Calculated properties

Q: What does DFT (r2SCAN) give for Al2Pd (Pnma)?
A: The volume is 15 Å³ per atom.

Q: What does hybrid DFT (HSE06) give for Fe2K6O5 (Cm)?
A: The volume is 20 Å³ per atom.